## Cr<sub>3</sub>Ta<sub>2</sub>Si in P6<sub>3</sub>/mmc, #194
r2SCAN results
cell volume V (12 atoms): 162.8 Å³

## alpha-cristobalite SiO2 in P41212
non-SCC DFTB (tight binding) results
cell volume V: 162.3 Å³
number of atoms in the cell: 12
volume per atom: 13.53 Å³

## CsV2AsO8 in P-3
r2SCAN results
conventional cell volume: 193.6 Å³
number of atoms in the cell: 12

## TiGaNa<sub>2</sub>Cl<sub>6</sub> in P1, #1
r²SCAN+U+rVV10 results
cell volume V: 248.5 Å³
number of atoms in the cell: 10

## Pt<sub>3</sub>Sr<sub>2</sub>Sb<sub>4</sub> in P-4m2, #115
PET-OMat-S (machine-learned potential) results
unit-cell volume (9 atoms): 236.8 Å³
volume per atom: 26.31 Å³

## Cd<sub>2</sub>MgSTe<sub>2</sub> in C2, #5
PET-OMat-S (machine-learned potential) results
remark: doubtful
volume of the conventional unit cell (Z = 2): 341.6 Å³

## Sn<sub>7</sub>Ni<sub>2</sub>Ca<sub>3</sub> in Cmmm, #65
r²SCAN+rVV10 results
conventional cell volume (Z = 2): 570.7 Å³
volume per atom: 23.78 Å³

## Al<sub>3</sub>Ni<sub>3</sub>WTi in R3m, #160
SevenNet-l3i5 (machine-learned potential) results
cell volume (hexagonal axes): 322.6 Å³
number of atoms in the cell: 24
volume per atom: 13.44 Å³